Computed values

Task: estimate the r2SCAN result for ZrTaOs(211) surface (space group Imma).
Answer: work function φ 4.12 eV

Q: What does r²SCAN shifted to the HSE06 gap give for Ba2InGaO5 (space group Cmc21)?
A: The photon energy hν at the 1 per micron onset of direct absorption is 3.88 eV, the calculated absorption edge offset above E_g is 0.14 eV, the photon energy hν at the 10 per micron onset of direct absorption is 5.23 eV, the optical absorption coefficient for vertical transitions at a wavelength of 589 nm is 0.00 per μm and the theoretical maximum power conversion efficiency of a 0.5 μm thick solar cell from direct absorption is 0.2 %.